Computed values

Ca2Cu7Al (space group P-4m2, #115) / r2SCAN meta-GGA / E_above_hull 105 meV per atom / cohesive energy 3.58 eV per atom / DOS at the Fermi level 0.41 per eV per atom / γ_band 9.6 mJ/(mol K²) / volumetric mass density 5.60 g cm⁻³
NbPtAu (space group Cmcm, #63) / r2SCAN meta-GGA / E_above_hull 96 meV per atom / cohesive energy 5.57 eV per atom / DOS at the Fermi level 0.60 per eV per atom / γ_band 4.23 mJ/(mol K²) / volumetric mass density 16.06 g cm⁻³ / formation energy with SOC -0.388 eV per atom
NiSnTe (space group Pca21, #29) / r2SCAN meta-GGA / E_above_hull 48 meV per atom / cohesive energy 3.60 eV per atom / DOS at the Fermi level 0.21 per eV per atom / γ_band 1.47 mJ/(mol K²) / volumetric mass density 8.04 g cm⁻³ / formation energy with SOC -0.201 eV per atom
La2RuZn3 (space group R-3m) / r2SCAN meta-GGA / E_above_hull 95 meV per atom / cohesive energy 3.39 eV per atom / DOS at the Fermi level 0.78 per eV per atom / γ_band 11.10 mJ/(mol K²) / volumetric mass density 8.04 g cm⁻³
EuNb2V2O11 (space group R-3m) / r2SCAN meta-GGA / E_above_hull 19 meV per atom / cohesive energy 6.34 eV per atom / DOS at the Fermi level 0.49 per eV per atom / γ_band 18.6 mJ/(mol K²) / volumetric mass density 4.33 g cm⁻³
CaAc2InN (space group P4/mmm, #123) / r²SCAN+rVV10 / E_above_hull 0.0 meV per atom / cohesive energy 4.39 eV per atom / DOS at the Fermi level 0.18 per eV per atom / γ_band 2.10 mJ/(mol K²) / volumetric mass density 7.30 g cm⁻³ / formation energy with SOC -0.924 eV per atom
Zr2PtGe (space group P21/m) / r2SCAN meta-GGA / E_above_hull 54 meV per atom / cohesive energy 6.25 eV per atom / DOS at the Fermi level 0.66 per eV per atom / γ_band 6.20 mJ/(mol K²) / volumetric mass density 9.63 g cm⁻³ / formation energy with SOC -1.015 eV per atom
Pt5Ag2ZnB2 (space group P4/mbm, #127) / r2SCAN meta-GGA / E_above_hull 52 meV per atom / cohesive energy 5.05 eV per atom / DOS at the Fermi level 0.27 per eV per atom / γ_band 6.4 mJ/(mol K²) / volumetric mass density 15.37 g cm⁻³ / formation energy with SOC -0.223 eV per atom
Ir2Al3 (space group P-3m1, #164) / r2SCAN meta-GGA / E_above_hull 93 meV per atom / cohesive energy 5.86 eV per atom / DOS at the Fermi level 0.55 per eV per atom / γ_band 6.45 mJ/(mol K²) / volumetric mass density 9.98 g cm⁻³ / formation energy with SOC -0.832 eV per atom
Y2Zn3Si (space group Pmc21, #26) / r2SCAN meta-GGA / E_above_hull 14 meV per atom / cohesive energy 3.46 eV per atom / DOS at the Fermi level 0.27 per eV per atom / γ_band 3.84 mJ/(mol K²) / volumetric mass density 5.71 g cm⁻³
BaPtSnSi2 (space group I4mm, #107) / r2SCAN meta-GGA / E_above_hull 95 meV per atom / cohesive energy 4.69 eV per atom / DOS at the Fermi level 0.35 per eV per atom / γ_band 4.15 mJ/(mol K²) / volumetric mass density 7.57 g cm⁻³ / formation energy with SOC -0.625 eV per atom
CuAuTe2 (space group I-42d) / r²SCAN+rVV10 / E_above_hull 96 meV per atom / cohesive energy 3.22 eV per atom / DOS at the Fermi level 0.67 per eV per atom / γ_band 6.28 mJ/(mol K²) / volumetric mass density 8.01 g cm⁻³ / formation energy with SOC 0.020 eV per atom